Simulation summary

r2SCAN meta-GGA run on LaNiSn2 in Cmcm finished: volume of the unit cell (16 atoms) = 377.0 Å³
PET-OMAD-S (machine-learned potential) run on Cd2AgInS4 in Cm finished: cell volume (Z = 2) = 389.1 Å³
r2SCAN meta-GGA run on orthorhombic Au1 Gd2 Ge1 in Amm2 finished: volume of the unit cell (8 atoms) = 195.0 Å³
r2SCAN meta-GGA run on cubic Al1 Ir1 Pd1 Zr1 in F-43m finished: cell volume V = 259.0 Å³, number of atoms in the cell = 16
HSE06 hybrid DFT run on ZnBi2O6 in P-31m finished: cell volume (Z = 1) = 115.2 Å³, volume per atom = 12.80 Å³
PBE+D3(BJ) run on rhombohedral CaCl2 (calcium chloride) in R-3m finished: cell volume V (hexagonal axes, Z = 3) = 245.3 Å³
DFT-LDA run on tetragonal Mo1 Pt2 W1 in P4/mmm finished: cell volume V = 59.18 Å³, number of atoms in the cell = 4
r2SCAN meta-GGA run on cubic I6 Na1 Sc1 Tl2 in Fm-3m finished: cell volume V = 1645 Å³, number of atoms in the cell = 40, volume per atom = 41.12 Å³
r2SCAN meta-GGA run on hexagonal barium chloride finished: unit cell volume (Z = 3) = 265.0 Å³
PET-MAD-S 1.6+D3(BJ) (machine-learned potential) run on tetradymite-type Sb2SeTe2 finished: cell volume (hexagonal axes) = 465.8 Å³, number of atoms in the cell = 15, volume per atom = 31.05 Å³
DFT (PBEsol) run on monoclinic Ge1 O6 Ti2 in C2 (remark: doubtful) finished: cell volume V = 307.5 Å³, number of atoms in the cell = 18
HSE06 hybrid DFT run on brookite titania in Pbca finished: conventional cell volume = 254.6 Å³, number of formula units Z = 8
RPBE run on bcc molybdenum finished: conventional cell volume = 31.92 Å³, number of atoms in the cell = 2, volume per atom = 15.96 Å³
r2SCAN+D4 run on orthorhombic Na1 O6 Sc1 Se2 in Pnma finished: volume of the unit cell (Z = 4) = 564.0 Å³
r2SCAN meta-GGA run on Sr2UCoO6 in Fm-3m finished: unit cell volume = 549.0 Å³, number of formula units Z = 4
HSE06 hybrid DFT run on tetragonal Ag1 Na2 P1 S4 in I-4 finished: unit cell volume (16 atoms) = 359.2 Å³
HISS+SOC run on rhombohedral Al2 N8 Sc3 Y3 in R3m finished: cell volume V (hexagonal axes) = 558.1 Å³, number of atoms in the cell = 48
DFT (PBE) run on rhombohedral Cd4 Mg1 O5 in R3m finished: unit cell volume (hexagonal axes) = 477.5 Å³, number of formula units Z = 3, volume per atom = 15.92 Å³
r2SCAN meta-GGA run on KHgCl3 in Pm-3m finished: unit cell volume (Z = 1) = 146.2 Å³, volume per atom = 29.25 Å³
r2SCAN meta-GGA run on Ta4Ni3P4 in Pm finished: volume of the conventional unit cell (11 atoms) = 148.5 Å³
MACE-MPA-0 (machine-learned potential) run on trigonal Cd2 Pd1 Y3 in P-3m1 finished: unit cell volume = 149.0 Å³, number of atoms in the cell = 6
B1WC run on rhombohedral Hf1 O3 Zn1 in R3c finished: unit cell volume (hexagonal axes) = 338.2 Å³, number of atoms in the cell = 30
r2SCAN meta-GGA run on trigonal Al3 Co2 in P-3m1 finished: unit cell volume = 66.76 Å³, number of atoms in the cell = 5
DFT (PBEsol) run on tetragonal Cl4 Cu2 Zn1 in P-42m finished: unit cell volume = 145.6 Å³, number of formula units Z = 1